At the DFT (PBEsol) level, Lu$_{2}$Ir$_{5}$InB$_{2}$ (lutetium iridium indium boride) in P4/mbm, No. 127 shows a cell volume of 288.0 Å³, a number of atoms in the cell of 20 and a volume per atom of 14.40 Å³.

According to DFT (PBEsol), Hf$_{4}$GaAlN$_{2}$ (hafnium gallium aluminum nitride) in P-6m2, No. 187 has a cell volume of 122.2 Å³ and a number of formula units Z of 1.